Calculated properties

Calculations on SnSe5 [C2/m] with r2SCAN+rVV10 (remark: has imaginary modes) yield a lowest phonon frequency ω_min (imaginary shown as negative) of -48 cm⁻¹, a highest phonon frequency ω_max of 270 cm⁻¹ and a frequency of the uppermost LO branch as q → 0 of 270 cm⁻¹.
Calculations on SiAs4Te7 [P-3m1] with r2SCAN+rVV10 (remark: has imaginary modes) yield a lowest phonon frequency ω_min (imaginary shown as negative) of -74 cm⁻¹.
With r2SCAN, we obtain for AgScF5 [Immm] (remark: has imaginary modes) a lowest phonon frequency ω_min (imaginary shown as negative) of -162 cm⁻¹, a highest phonon frequency ω_max of 652 cm⁻¹ and a frequency of the uppermost LO branch as q → 0 of 652 cm⁻¹.
With r2SCAN+U, we obtain for ZnV3O8 [Cm] (remark: has imaginary modes) a lowest phonon frequency ω_min (imaginary shown as negative) of -310 cm⁻¹, a highest phonon frequency ω_max of 1038 cm⁻¹ and a frequency of the uppermost LO branch as q → 0 of 1032 cm⁻¹.
Calculations on Mg2OsH6 [Fm-3m] with r2SCAN (remark: has imaginary modes) yield a lowest phonon frequency ω_min (imaginary shown as negative) of -116 cm⁻¹ and a highest phonon frequency ω_max of 2152 cm⁻¹.
Calculations on ordered Rb0.5Na0.5FeBr4 [C2/m] with r2SCAN+U+rVV10 (remark: has imaginary modes) yield a lowest phonon frequency ω_min (imaginary shown as negative) of -20 cm⁻¹, a highest phonon frequency ω_max of 317 cm⁻¹ and a frequency of the uppermost LO branch as q → 0 of 315 cm⁻¹.
With r2SCAN, we obtain for GaCr3VSe8 [R3m] (remark: has imaginary modes) a lowest phonon frequency ω_min (imaginary shown as negative) of -239 cm⁻¹ and a highest phonon frequency ω_max of 290 cm⁻¹.
Calculations on Sr2CoWO6 [C2/m] with r2SCAN+U (remark: has imaginary modes) yield a lowest phonon frequency ω_min (imaginary shown as negative) of -50 cm⁻¹ and a highest phonon frequency ω_max of 842 cm⁻¹.